Calculated properties

ferroelectric orthorhombic HfO2, defect pair of a Hf-site vacancy and a Zr substitutional on Hf by HSE (remark: Zr_Hf–v_Hf(-4) may not be converged; Zr_Hf–v_Hf can rearrange into a lower defect; v_Hf(-4) may not be converged; v_Hf can rearrange into a lower defect) → pairing energy (isolated defects minus complex) for Zr_Hf[0] + V_Hf[4-] -> (Zr_Hf–V_Hf)[4-] 0.06 eV